At the r²SCAN level, AgRhSnS4 in Imma (at 600 K) shows a phonon thermal conductivity of 2.2 W m⁻¹ K⁻¹, an isotopically pure lattice thermal conductivity of 2.2 W m⁻¹ K⁻¹, a phonon thermal conductivity κ_ph in grains of size 100 nm of 1.5 W m⁻¹ K⁻¹, a phononic thermal diffusivity of 1.1 mm²/s, a C_V of 1.98 MJ/(m³ K) and a heat-capacity-weighted relative anharmonic linewidth (% of phonon frequency) of 3.2. According to r2SCAN+U, monoclinic V2CrCsO7 in #13 (at T = 300 K) has a phonon thermal conductivity of 3.7 W m⁻¹ K⁻¹, an isotopically pure lattice thermal conductivity of 3.7 W m⁻¹ K⁻¹, a phonon thermal conductivity κ_ph in grains of size 100 nm of 2.8 W m⁻¹ K⁻¹, a phononic thermal diffusivity of 1.6 mm²/s, a C_V of 2.29 MJ/(m³ K) and a heat-capacity-weighted relative anharmonic linewidth (% of phonon frequency) of 1.6.